- Al9 Co4 Zr11 (space group Cmmm, no. 65): DFT (r2SCAN) critical temperature for antiferromagnetic order 194 K, magnetic transition temperature from mean-field theory (MFT) 391 K, Weiss temperature 111 K, magnon bandwidth 295 meV, spin-wave velocity along the fastest direction 70 km s⁻¹, minimum spin-wave velocity 17 km s⁻¹
- Mg2 P1 Pd3 (space group R3̄m, no. 166): DFT (r2SCAN) Pd 4d projected DOS at the Fermi level (states/eV per Pd atom) 0.32, P 3p projected DOS at the Fermi level (states/eV per P atom) 0.49
- Al5 Ru6 Si1 (space group Cmmm, no. 65): DFT (r2SCAN) unscreened Drude plasma energy 6.80 eV, minimum unscreened plasma energy over polarizations 6.22 eV, lowest plasmon energy 2.05 eV, transparency bandwidth above the plasmon resonance 0.00 eV, localised surface plasmon Q factor (−ε_1/ε_2) for 633 nm light 0.64, solar absorptance of an opaque sample 34 %
- Ba4 Ga6 O12 S1 (space group I4̄3m, no. 217): DFT (r2SCAN) V/N 20 Å3/atom
- Fe1 Ni1 Ru1 Ta1 (space group Pmmm, no. 47): DFT (r2SCAN) Ru 4d orbital occupancy per atom 7.4, E_F-referenced center of mass of the occupied Ru 4d partial DOS -2.86 eV
- Ag1 Au1 Ba1 Se2 (space group Cmme, no. 67): r2SCAN+rVV10 shifted to the HSE06 gap calculated energy difference ΔE (absorption onset minus band gap) 0.59 eV, direct optical absorption onset E_onset at 10 μm⁻¹ 2.66 eV, absorption coefficient at 589 nm from direct transitions 4.2 per μm, maximum theoretical PV efficiency for a 0.5-micrometer-thick absorber (direct absorption only) 21.7 %
- Au1 La1 Se2 (space group Pnnm, no. 58), -3% biaxial strain in the (010) plane: PET-OMat-S+D3(BJ) (machine-learned potential) E(ε) − E(0) 4.887 meV/atom, average in-plane stress (tensile positive) -0.992 GPa
- Al2 In1 N4 Sc1 (space group R3m, no. 160), +1.5% biaxial strain in the (0001) plane, other dimensions held: DFT (r2SCAN) E(ε) − E(0) 7.818 meV/atom, average in-plane stress (tensile positive) 8.327 GPa